First-principles data

compound & symmetry & method & remark & formation enthalpy [eV/atom] \\
\hline
Bi$_8$Te$_9$S$_3$ & Pm & vdW-DF2 & - & -0.23 \\
Li2UTa3N6 & C2/m & DFT-r2SCAN & - & -1.36 \\
Co$_7$Ge & Fm$\bar{3}$m & DFT-r2SCAN & - & 0.04 \\
TaSnSSe3 & P3m1 & rev-vdW-DF2 & - & -0.59 \\
MnNiZn6 & P4/mmm & DFT-r2SCAN & - & -0.13 \\
Ba2Au3Pb4As & P-4m2 & r²SCAN+SOC & - & -0.51 \\
Mg2ZrIn3 & Cmmm & DFT-r2SCAN & - & -0.29 \\
Ca$_6$Pd$_2$Au & Immm & DFT-r2SCAN & - & -0.52 \\
Zn$_{11}$Sn & I4$_1$/amd & DFT-r2SCAN & - & 0.06 \\
Rb$_3$TlPa$_2$Se$_6$ & C2/m & r²SCAN+rVV10 & - & -1.48 \\
VIrPtZn & P4mm & DFT-r2SCAN & - & -0.57 \\
SrAuP & P63/mmc & DFT-HSE06 & - & -0.98 \\
TbAgGa$_2$ & Pnma & r²SCAN+rVV10 & - & -0.59 \\
Ba$_2$Zn(BO$_3$)$_2$ & R$\bar{3}$m & DFT-r2SCAN & - & -2.72 \\
CoCu3Al & I4mm & SevenNet-l3i5 (machine-learned potential) & doubtful: it relaxed to a cell whose proportions differ from the given one's by over 8% & 0.00 \\
Cu$_3$(SeO$_3$)$_2$F$_2$ & C2/m & r²SCAN+rVV10 & - & -1.02 \\